Calculated properties

compound	symmetry	case	theory	result
Na₃In₃SeS₅	P31m	at 1 GPa	DFT (r2SCAN)	lowest zone-center optical phonon frequency (negative if imaginary) 85.16 cm⁻¹
intermetallic SrLa	P4/nmm	-	DFT (r2SCAN)	magnetic moment per atom 0.00 μB/atom
Sn₂OBr₂	C2/m	-	r2SCAN+rVV10	volume 29.4 A^3/atom
copper silicide Cu₅Si₃	P3̄	-	DFT (r2SCAN)	magnetic moment per atom 0.00 μB/atom